First-principles data

The (110) facet of Ag₂CdS₂Se₂Si (Fmm2) (14.1 Å thick film) was studied in PBEsol, where its surface EA equals 5.1 eV. Within r2SCAN+rVV10, HgP₂ (P3̄m1) is found to have an enthalpy of formation of 0.0 eV atom⁻¹. The (001) surface of Ta2MoO6 (P42/mnm) (12.8 Å film) was studied in HSE12s+SOC (remark: doubtful: the cell isn't fully relaxed), where its surface ionization potential equals 3.8 eV. Ca₂MoO₅ (C2) was studied in r²SCAN, where its electronic dielectric permittivity εel (r2SCAN meta-GGA) equals 3.54. Holes in Na2Te (Fm-3m) was studied in HSE06 + spin-orbit coupling, where its (PF/τ)_max (300 K) equals 12 ×10¹⁰ W/(m K² s), its (PF/τ)_max (600 K) equals 34 ×10¹⁰ W/(m K² s) and its (PF/τ)_max (900 K) equals 51 ×10¹⁰ W/(m K² s). Within r2SCAN+U, CoFe₂O₆Pa (Pc) is found to have a local magnetic moment on Co of 2.58 μ_B. BiCrMoNaO₈ (I4̄) was studied in HSE06, where its computed direct band gap equals 3.15 eV, its computed band gap in the presence of spin-orbit coupling equals 2.81 eV and its computed direct band gap with SOC equals 3.03 eV. Within PBEsol, P₄Ti (Cmmm) is found to have an electronic density of states near the Fermi level (within about 0.4 eV) of 0.447 states/eV per atom, a polycrystalline shear modulus in the Voigt-Reuss-Hill approximation of 68.69 GPa, an isotropic Young's modulus in the Voigt–Reuss–Hill (VRH) scheme of 170.7 GPa, a VRH Poisson's ratio of 0.242, a polycrystalline longitudinal sound velocity of 7.447 km/s and a polycrystalline transverse sound velocity of 4.343 km/s.